DFT results

When Ga3InPSb3 (space group P3m1, no. 156) (under uniaxial strain of -1% in the [0001] direction) is calculated with PET-OMat-S (machine-learned potential), the lowest zone-center optical phonon frequency (negative if imaginary) is 13.29 1/cm.

Experiment gives unstrained CuInS2 (chalcopyrite, I-42d) a thermal conductivity of 0.037 W/(cm K). When chalcopyrite CuInS2 ((001) plane strained biaxially by +1.5%) is calculated with DFT-r2SCAN, the lowest zone-center optical phonon frequency (negative if imaginary) is 71.75 1/cm, the average lattice thermal conductivity at 300 K is 8.212 W m⁻¹ K⁻¹, the κ_L perpendicular to c at 300 K is 8.195 W m⁻¹ K⁻¹, the c-axis κ_lat at 300 K is 8.248 W m⁻¹ K⁻¹ and the Tr(κ_L)/3 at 300 K with zero isotopic mass variance is 8.243 W m⁻¹ K⁻¹.

When the Mg-Ta-Sc compound Mg2Ta2Sc (space group I4/mmm, no. 139) is calculated with SevenNet-0 (machine-learned potential), the lowest zone-center optical phonon frequency (negative if imaginary) is 43.61 1/cm.

When LaBiO2Te (space group I4mm) is calculated with DFT-r2SCAN, the lowest zone-center optical phonon frequency (negative if imaginary) is 39.71 1/cm.

When Cd3SeTe3Zn (space group R3m, no. 160) is calculated with DFT-r2SCAN, the lowest zone-center optical phonon frequency (negative if imaginary) is 24.34 1/cm.

We ran DFT-HSE06 on PbWO3 (space group Pm-3m) and found that its lowest zone-center optical phonon frequency (negative if imaginary) is 52.28 1/cm.

We ran DFT-r2SCAN on the Cr-Pd-Ni compound CrPdNi4 (space group F-43m, no. 216) (remark: not the ground state) and found that its lowest zone-center optical phonon frequency (negative if imaginary) is 39.29 1/cm.

When hafnium cobalt zinc germanide (HfCo2ZnGe2) (space group P-3m1, no. 164) is calculated with MACE-MPA-0 (machine-learned potential), the lowest zone-center optical phonon frequency (negative if imaginary) is 84.66 1/cm.

When iron aluminum vanadium silicide (Fe6Al3VSi2) (space group Cmmm, no. 65) is calculated with PET-OMat-S (machine-learned potential), the lowest zone-center optical phonon frequency (negative if imaginary) is 182.3 1/cm.

We ran DFT-PBEsol on CdAuSn (space group F-43m) (on the lattice of AgAuSn) and found that its lowest zone-center optical phonon frequency (negative if imaginary) is 127.3 1/cm, its λ_e-ph is 0.340 and its conduction-electron mean free path at 300 K is 17.67 nm.

We ran PET-OMAD-S (machine-learned potential) on the Nb-Rh-Al compound NbRh2Al (space group P4/mmm, no. 123) and found that its lowest zone-center optical phonon frequency (negative if imaginary) is 127.6 1/cm.

We ran DFT-r2SCAN on BrClH2O2PbSr (space group Cm, no. 8) (under uniaxial strain of +1% in the [100] direction) and found that its lowest zone-center optical phonon frequency (negative if imaginary) is 50.05 1/cm, its mean high-frequency relative permittivity is 3.518 and its direction-averaged n(0) is 1.876.